First-principles data

[r²SCAN] intermetallic HgIn (R-3m): r2SCAN logarithmically averaged phonon energy ħω_log = 3.6 meV, clean-limit London penetration depth (r2SCAN) = 33 nm, r2SCAN superconducting coherence length in the clean limit = 162 nm, spread of SC gap Δ(k) over the FS, r2SCAN = 31 %, λ⟨ω²⟩ (r2SCAN) = 46 meV²